Compound & Symmetry & Theory & Result \\
\hline
Ta2V3Mn & R-3m & SG4 & cell volume V (hexagonal axes) 255.9 Å³; number of formula units Z 3; volume per atom 14.21 Å³ \\
Li2PbNb2O7 & I4/mmm & SevenNet-0 (machine-learned potential) & cell volume V 298.6 Å³; number of formula units Z 2; volume per atom 12.44 Å³ \\
In$_2$N$_3$Sc & #139 & r²SCAN & cell volume V 146.8 Å³; number of formula units Z 2 \\
Hf$_2$Sn & #140 & LDA & cell volume V 253.2 Å³; number of formula units Z 4 \\
AsN$_3$Zn$_2$ & #36 & r²SCAN & cell volume V 275.5 Å³; number of formula units Z 4 \\
CuGa & #191 & r²SCAN & cell volume V (6 atoms) 90.30 Å³ \\
AsOPrZn & #129 & r²SCAN & cell volume V (8 atoms) 150.3 Å³ \\
Br$_4$Cl$_2$Rb$_2$Se & #139 & r2SCAN+rVV10 & cell volume V 546.5 Å³; number of atoms in the cell 18 \\
Pt3NiGe2Si2 & Pm & PBE & cell volume V 123.7 Å³; number of formula units Z 1 \\
Be$_8$Co$_2$MgSi & #160 & r²SCAN & cell volume V (hexagonal axes) 316.4 Å³; number of formula units Z 3 \\
SrRhGa3 & I4mm & r²SCAN & cell volume V 201.9 Å³; number of atoms in the cell 10; volume per atom 20.19 Å³ \\
GaIn3As3Sb & Cm & r²SCAN & cell volume V (16 atoms) 456.7 Å³ \\
Ba$_6$PdPt & #148 & r²SCAN & cell volume V (hexagonal axes, 24 atoms) 1214 Å³ \\
LiRu$_3$Si$_2$ & #139 & PBEsol & cell volume V (24 atoms) 288.5 Å³; volume per atom 12.02 Å³ \\
GaLiPtTi & #216 & PBEsol & cell volume V (Z = 4) 222.7 Å³ \\
Mg$_2$PdPrSb & #139 & r²SCAN & cell volume V (20 atoms) 455.8 Å³; volume per atom 22.79 Å³ \\
BiCa$_2$S & #166 & r2SCAN+rVV10 & cell volume V (hexagonal axes) 329.2 Å³; number of formula units Z 3 \\
Al$_3$O$_8$ScZn$_2$ & #166 & r2SCAN+D3(BJ)-ATM & cell volume V (hexagonal axes) 417.9 Å³; number of atoms in the cell 42 \\
CuLa & #194 & MACE-MPA-0 (machine-learned potential) & cell volume V (Z = 2) 102.6 Å³; volume per atom 25.64 Å³ \\
Bi$_2$CaS$_4$ & #97 & PBEsol & cell volume V 345.9 Å³; number of formula units Z 2; volume per atom 24.70 Å³ \\
NbMo3 & Fm-3m & r2SCAN+D3(BJ)-ATM & cell volume V (Z = 4) 256.2 Å³; volume per atom 16.01 Å³ \\
InMg$_2$NaSe$_4$ & #40 & r²SCAN & cell volume V (32 atoms) 900.5 Å³ \\
MoNbS$_4$ & #187 & PBE+D3(BJ) & cell volume V (6 atoms) 107.9 Å³; volume per atom 17.99 Å³ \\
Nb$_3$S$_6$Se$_2$W & #44 & rev-vdW-DF2 & cell volume V 464.9 Å³; number of formula units Z 2 \\